First-principles data

With rVV10, we obtain for monoclinic F1 Nb1 O2 in Cc a unit cell volume of 233.3 Å³, a number of formula units Z of 4 and a volume per atom of 14.58 Å³. Calculations on trigonal B1 Ga3 N2 P2 in P3m1 with PBEsol yield a unit cell volume (8 atoms) of 108.2 Å³. Calculations on Y2Pt3Al5 in Ibam with r2SCAN yield a unit cell volume (40 atoms) of 734.4 Å³. Calculations on orthorhombic intermetallic Lu2In3Ga3 in Pmm2 with PET-OMAD-S (machine-learned potential) yield a unit cell volume of 165.7 Å³ and a number of formula units Z of 1. Calculations on Rb2SnMg2Te4 in C2/m with HSE06 yield a unit cell volume of 659.8 Å³, a number of atoms in the cell of 18 and a volume per atom of 36.65 Å³. With PET-MAD-S 1.6 (machine-learned potential), we obtain for tetragonal ZnHgS2 (zinc mercury sulfide) in P4/mmm a unit cell volume of 75.28 Å³ and a number of formula units Z of 1. With HSEsol, we obtain for hexagonal intermetallic NbAu2 in P6/mmm a unit cell volume (Z = 1) of 49.92 Å³. Calculations on BaInAlSi in Pmn21 with r2SCAN yield a unit cell volume (64 atoms) of 1756 Å³ and a volume per atom of 27.43 Å³.